Q: What does r2SCAN meta-GGA give for tetragonal V2W [I4/mmm]?
A: The magnetic moment per atom is 0.00 Bohr magnetons per atom.

Q: What does r²SCAN+rVV10 give for tetragonal Fr2AmBr4 [I4/mmm]?
A: The magnetic moment per atom is 1.00 Bohr magnetons per atom.

Q: What does r²SCAN+rVV10 give for PuBr4 [C2/m]?
A: The magnetic moment per atom is 0.80 Bohr magnetons per atom.

Q: What does r2SCAN meta-GGA give for orthorhombic CaY3Al2 [Pmma]?
A: The magnetic moment per atom is 0.00 Bohr magnetons per atom.

Task: estimate the r2SCAN meta-GGA result for hexagonal Sc6Co2Si [P-62m] (remark: the magnetic order is undecided).
Answer: magnetic moment per atom 0.00 Bohr magnetons per atom

Task: estimate the rMS-RPBEl result for tetragonal TaNi [P4/mmm] (cell parameters taken from TaPd).
Answer: magnetic moment per atom 0.06 Bohr magnetons per atom

Q: What does r²SCAN+U give for tetragonal GaZrMoO6 [P42nm]?
A: The magnetic moment per atom is 0.00 Bohr magnetons per atom.

Q: What does r2SCAN meta-GGA give for rhombohedral Ba16CuGe15Si16 [R3]?
A: The magnetic moment per atom is 0.00 Bohr magnetons per atom.

Task: estimate the r2SCAN meta-GGA result for rock-salt CrC (-1.6% (110) biaxial strain).
Answer: magnetic moment per atom 0.93 Bohr magnetons per atom

Q: What does revTPSS give for Mg2Hg [P4/nmm]?
A: The magnetic moment per atom is 0.00 Bohr magnetons per atom.

Task: estimate the r2SCAN meta-GGA result for tetragonal HfZr4N4 [I4/m].
Answer: magnetic moment per atom 0.00 Bohr magnetons per atom

Q: What does AM05 give for tetragonal Y4TiAl5 [P4/mmm]?
A: The magnetic moment per atom is 0.07 Bohr magnetons per atom.